Simulation summary

Task: estimate the DFT (PBEsol) result for Fe5Pt4Ni [Pmmm].
Answer: net moment m per formula unit 16.26 μ_B